Simulation summary

Calculations on p-type transport in Ca2AlF7 (space group Pnma) with r2SCAN + SOC (remark: The holes are so heavy that they may hop rather than move in bands, which the calculation assumes) yield a S (300 K, doping 1e+18 cm⁻³) of 797 uV/K, a S (300 K, doping 1e+19 cm⁻³) of 598 uV/K, a S (300 K, doping 1e+20 cm⁻³) of 400 uV/K and a S (300 K, doping 1e+21 cm⁻³) of 196 uV/K.
Calculations on p-type transport in L21 Fe2VAl with r2SCAN + SOC (remark: The undoped crystal's own electrons and holes change the coefficient by 10 μV/K or more up to 10¹⁹ per cm³ at 300 K, up to 10²⁰ at 600 K and up to 10²⁰ at 900 K, and the second set's often at heavier doping and lower temperature too. Those values, of which some even have their sign reversed, hang on the gap, and on giving electrons and holes the same relaxation time) yield a S (300 K, doping 1e+18 cm⁻³) of -57 uV/K, a S (300 K, doping 1e+19 cm⁻³) of 282 uV/K, a S (300 K, doping 1e+20 cm⁻³) of 178 uV/K and a S (300 K, doping 1e+21 cm⁻³) of 62 uV/K.
With r2SCAN + SOC, we obtain for mobile electrons in Mg(BH4)2 (space group P42nm) a S (300 K, doping 1e+18 cm⁻³) of -430 uV/K, a S (300 K, doping 1e+19 cm⁻³) of -237 uV/K and a S (300 K, doping 1e+20 cm⁻³) of -83 uV/K.
Calculations on mobile electrons in Mg2GaPN4 (space group Pmn21) with HSE06 + SOC yield a S (300 K, doping 1e+18 cm⁻³) of -354 uV/K, a S (300 K, doping 1e+19 cm⁻³) of -169 uV/K and a S (300 K, doping 1e+20 cm⁻³) of -49 uV/K.
Calculations on p-type transport in ordered In0.25Al0.75P (space group P-43m) with r2SCAN + SOC yield a S (300 K, doping 1e+18 cm⁻³) of 597 uV/K, a S (300 K, doping 1e+19 cm⁻³) of 400 uV/K, a S (300 K, doping 1e+20 cm⁻³) of 214 uV/K and a S (300 K, doping 1e+21 cm⁻³) of 69 uV/K.
Calculations on p-type transport in Ba6SnNb4O18 (space group R-3m) with r2SCAN + SOC yield a S (300 K, doping 1e+18 cm⁻³) of 762 uV/K, a S (300 K, doping 1e+19 cm⁻³) of 563 uV/K, a S (300 K, doping 1e+20 cm⁻³) of 365 uV/K and a S (300 K, doping 1e+21 cm⁻³) of 168 uV/K.
With r2SCAN + SOC, we obtain for electrons in NaCuO2 (space group C2/m) (remark: The undoped crystal's own electrons and holes change the coefficient by 10 μV/K or more up to 10¹⁸ per cm³ at 600 K and up to 10¹⁹ at 900 K, and the second set's often at heavier doping and lower temperature too. Those values hang on the gap, and on giving electrons and holes the same relaxation time. r2SCAN usually makes a gap too narrow. HSE06 gives these bands a gap of 2.52 eV) a S (300 K, doping 1e+18 cm⁻³) of -588 uV/K, a S (300 K, doping 1e+19 cm⁻³) of -391 uV/K, a S (300 K, doping 1e+20 cm⁻³) of -204 uV/K and a S (300 K, doping 1e+21 cm⁻³) of -74 uV/K.
With HSE06 + SOC, we obtain for holes in CaGaB3O7 (space group Cmme) a S (300 K, doping 1e+18 cm⁻³) of 666 uV/K, a S (300 K, doping 1e+19 cm⁻³) of 469 uV/K, a S (300 K, doping 1e+20 cm⁻³) of 284 uV/K and a S (300 K, doping 1e+21 cm⁻³) of 132 uV/K.
With r2SCAN + SOC, we obtain for mobile electrons in ZnPSeS2 (space group C2/m) a S (300 K, doping 1e+18 cm⁻³) of -342 uV/K, a S (300 K, doping 1e+19 cm⁻³) of -161 uV/K, a S (300 K, doping 1e+20 cm⁻³) of -77 uV/K and a S (300 K, doping 1e+21 cm⁻³) of -54 uV/K.
Calculations on p-type transport in TiP-type HfAs with r2SCAN + SOC (remark: The undoped crystal's own electrons and holes change the coefficient by 10 μV/K or more up to 10²¹ per cm³ at 300 K, up to 10²¹ at 600 K and up to 10²¹ at 900 K, and the second set's often at heavier doping and lower temperature too. Those values, of which some even have their sign reversed, hang on the overlap, and on giving electrons and holes the same relaxation time. r2SCAN can close a real gap. HSE06 gives these bands no gap) yield a S (300 K, doping 1e+18 cm⁻³) of -18 uV/K, a S (300 K, doping 1e+19 cm⁻³) of -18 uV/K and a S (300 K, doping 1e+20 cm⁻³) of -18 uV/K.
With r2SCAN + SOC, we obtain for mobile electrons in PbSO4 (space group Pnma) a S (300 K, doping 1e+18 cm⁻³) of -687 uV/K, a S (300 K, doping 1e+19 cm⁻³) of -489 uV/K, a S (300 K, doping 1e+20 cm⁻³) of -294 uV/K and a S (300 K, doping 1e+21 cm⁻³) of -116 uV/K.
With HSE06 + SOC, we obtain for p-type transport in La5O2NS4 (space group C2/m) a S (300 K, doping 1e+18 cm⁻³) of 614 uV/K, a S (300 K, doping 1e+19 cm⁻³) of 416 uV/K and a S (300 K, doping 1e+20 cm⁻³) of 214 uV/K.